Compound & Space group & Functional & Result \\
\hline
O5 P1 Ta1 & C2/c, No. 15 & MACE-MPA-0 (machine-learned potential) & unit-cell volume 377.8 Å³; number of formula units Z 4 \\
chalcopyrite AgInSe2 & - & PET-OMAD-S+D3(BJ) (machine-learned potential) & volume of the unit cell (16 atoms) 422.2 Å³ \\
Er2 Se4 Yb1 & Pnma, No. 62 & r²SCAN+rVV10 & volume of the conventional unit cell (28 atoms) 710.9 Å³ \\
Al4 As3 Ga2 Sb3 & P3m1, No. 156 & r²SCAN & cell volume V 311.2 Å³; number of formula units Z 1; volume per atom 25.94 Å³ \\
MgBe2N2 & P-3m1 & r²SCAN+rVV10 & unit cell volume (5 atoms) 37.70 Å³ \\
Cu2 In1 Sb1 & P-6m2, No. 187 & optB88-vdW & cell volume (Z = 1) 80.02 Å³ \\
Be1 Cu2 Ge1 Se4 & I-42m, No. 121 & HSE & unit cell volume 327.2 Å³; number of formula units Z 2; volume per atom 20.45 Å³ \\
B3 N2 P1 & Cmc2_1, No. 36 & MACE-MPA-0 (machine-learned potential) & volume of the conventional unit cell (24 atoms) 195.8 Å³ \\